Computed values

Within MACE-MPA-0+D3(BJ) (machine-learned potential), N in C222<sub>1</sub> (P = 3 GPa) is found to have a lowest ω<sub>opt</sub>(Γ) (< 0 if imaginary) of 92.74 1/cm.
Within r²SCAN+D3(BJ), CaRbCO<sub>3</sub>F in P-6m2 is found to have a lowest ω<sub>opt</sub>(Γ) (< 0 if imaginary) of 80.15 1/cm, an orientationally averaged electronic relative permittivity ε<sub>r</sub>,∞ of 2.404, a directionally averaged long-wavelength refractive index of 1.550 and an extraordinary minus ordinary refractive index of -0.112.
Within PET-OMat-S (machine-learned potential), Tl₂MgSiTe₄ in I-42m is found to have a lowest ω<sub>opt</sub>(Γ) (< 0 if imaginary) of 16.26 1/cm.
CaSrBa<sub>2</sub>S<sub>4</sub> in P2/m (+2.25% strain applied along the [100] axis) was studied in HSE06, where its lowest ω<sub>opt</sub>(Γ) (< 0 if imaginary) equals 67.82 1/cm.
SrGeBr in R-3m was studied in PBEsol (remark: doubtful: it relaxed to a cell whose proportions differ from the given one's by over 8%), where its lowest ω<sub>opt</sub>(Γ) (< 0 if imaginary) equals 45.10 1/cm.
AlBa<sub>2</sub>GeP in P2<sub>1</sub>/m was studied in r2SCAN, where its lowest ω<sub>opt</sub>(Γ) (< 0 if imaginary) equals 12.82 1/cm.
NS in P21/c was studied in rev-vdW-DF2 (remark: doubtful: a label or description may not fit the structure that was computed), where its lowest ω<sub>opt</sub>(Γ) (< 0 if imaginary) equals 97.86 1/cm.
ZnHOF in R3m (R3m starting geometry) was studied in PBEsol, where its lowest ω<sub>opt</sub>(Γ) (< 0 if imaginary) equals 148.8 1/cm, its orientationally averaged electronic relative permittivity ε<sub>r</sub>,∞ equals 2.804, its directionally averaged long-wavelength refractive index equals 1.675 and its extraordinary minus ordinary refractive index equals -0.069.
Within PBEsol, Mn3Si in Fm-3m (-3.6% uniaxial strain along [001]) (remark: doubtful) is found to have a lowest ω<sub>opt</sub>(Γ) (< 0 if imaginary) of 225.2 1/cm.
Mo<sub>2</sub>SSe<sub>2</sub>Te in Pm (-1% isotropic strain within the (001) plane) was studied in rVV10, where its lowest ω<sub>opt</sub>(Γ) (< 0 if imaginary) equals 101.0 1/cm.
Within PBEsol, SnCoMn<sub>2</sub> in F-43m (remark: doubtful) is found to have a lowest ω<sub>opt</sub>(Γ) (< 0 if imaginary) of 189.8 1/cm.
In experiments on SiC (3C, F-43m), the electronic permittivity is 6.52. In experiments on SiC (phase not stated), the refractive index is 2.68 and the size of the birefringence is 0.043 (single crystal, at 589 nm). Within r2SCAN, 27R-SiC is found to have a lowest ω<sub>opt</sub>(Γ) (< 0 if imaginary) of 103.4 1/cm, an orientationally averaged electronic relative permittivity ε<sub>r</sub>,∞ of 6.616, a directionally averaged long-wavelength refractive index of 2.572 and an extraordinary minus ordinary refractive index of 0.046.
SnCdPb<sub>2</sub>Se<sub>4</sub> in P2/m was studied in MACE-MPA-0 (machine-learned potential), where its lowest ω<sub>opt</sub>(Γ) (< 0 if imaginary) equals 30.79 1/cm.
Within PBEsol, MnCr<sub>3</sub>Hf<sub>2</sub> in R-3m (ε = +3.6% along [11-20], all other strain components zero) is found to have a lowest ω<sub>opt</sub>(Γ) (< 0 if imaginary) of 147.1 1/cm.
Within AM05, Sn<sub>2</sub>InAg in P4/mmm (+2.25% shear, axes [100] and [001]) is found to have a lowest ω<sub>opt</sub>(Γ) (< 0 if imaginary) of 38.19 1/cm.
GaPt<sub>2</sub>Zr in P6<sub>3</sub>/mmc was studied in PET-MAD-S 1.6 (machine-learned potential), where its lowest ω<sub>opt</sub>(Γ) (< 0 if imaginary) equals 61.22 1/cm.